| compound | symmetry | functional | magnetization M [μB per atom] |
|---|---|---|---|
| Y12Hf15N28 | R-3m | r2SCAN meta-GGA | 0.00 |
| NiNb2O6 | Pbcn | r2SCANh | 0.22 |
| FePd9In2 | P4/mmm | r2SCAN meta-GGA | 0.00 |
| zircon-type ytterbium orthovanadate | - | B3LYP | 0.17 |
| CaV₂O₅ | Pmmn, orthorhombic | r2SCAN meta-GGA | 0.00 |
| In₂Sn₂Te₃ | R3̄m, rhombohedral | r2SCAN+rVV10 | 0.00 |
| HfFeGa2 | Cmcm | r2SCAN meta-GGA | 0.44 |
| Ca₂VWO₆ | P2₁/c, monoclinic | r2SCAN+U | 0.00 |
| Li2V2Se3S | P3m1 | r2SCAN meta-GGA | 0.00 |
| LaNi₄Si | Cmmm, orthorhombic | r2SCAN meta-GGA | 0.00 |
| TlTc(SO₄)₂ | R3̄, rhombohedral | r2SCAN meta-GGA | 0.17 |
| AuGa₃O₆ | Pmna, orthorhombic | r2SCAN meta-GGA | 0.00 |